r2SCAN meta-GGA run on α-calcium tetrahydroborate (Fddd, #70) finished: hull distance = 0.0 meV/atom, cohesion energy = 3.42 eV/atom, D_calc = 1.11 g cm⁻³ [experiment: Ca(BH4)2 (phase not stated): density 1.069 g/cm³]
r2SCAN meta-GGA run on NaLiTcO4 (Cmcm, #63) finished: hull distance = 52 meV/atom, cohesion energy = 4.72 eV/atom, D_calc = 3.45 g cm⁻³
r2SCAN+rVV10 run on NbVS4 (Pm, #6) finished: hull distance = 39 meV/atom, cohesion energy = 5.13 eV/atom, D_calc = 4.01 g cm⁻³
r2SCAN meta-GGA run on Ca6N3HCl2 (P-3m1) finished: hull distance = 2 meV/atom, cohesion energy = 4.18 eV/atom, D_calc = 2.73 g cm⁻³
r2SCAN+rVV10 run on C24H26N4O4 (P-1) finished: hull distance = 222 meV/atom, cohesion energy = 4.90 eV/atom, D_calc = 1.41 g cm⁻³
r2SCAN+rVV10 run on SrGa2I6 (R3, #146) finished: hull distance = 0.0 meV/atom, cohesion energy = 2.86 eV/atom, D_calc = 4.40 g cm⁻³, formation enthalpy with spin-orbit coupling = -0.987 eV/atom
r2SCAN+rVV10 run on C15H13FO3S (P-1, #2) finished: hull distance = 217 meV/atom, cohesion energy = 5.05 eV/atom, D_calc = 1.57 g cm⁻³
r2SCAN+rVV10 run on Na5AuSb2 (R-3m) finished: hull distance = 11 meV/atom, cohesion energy = 2.41 eV/atom, D_calc = 4.30 g cm⁻³, formation enthalpy with spin-orbit coupling = -0.522 eV/atom
r2SCAN+rVV10 run on K2GeI2Cl2 (I4/mmm) finished: hull distance = 29 meV/atom, cohesion energy = 3.04 eV/atom, D_calc = 3.36 g cm⁻³, formation enthalpy with spin-orbit coupling = -1.402 eV/atom
r2SCAN meta-GGA run on NaAlOS (Pmc2_1, #26) finished: hull distance = 60 meV/atom, cohesion energy = 4.75 eV/atom, D_calc = 2.30 g cm⁻³
r2SCAN meta-GGA run on Sr2AmNbO6 (P2_1/c, #14) finished: hull distance = 10 meV/atom, cohesion energy = 6.12 eV/atom, D_calc = 6.90 g cm⁻³, formation enthalpy with spin-orbit coupling = -3.197 eV/atom
r2SCAN meta-GGA run on CuPO4 (Pnma, #62) finished: hull distance = 96 meV/atom, cohesion energy = 4.67 eV/atom, D_calc = 3.39 g cm⁻³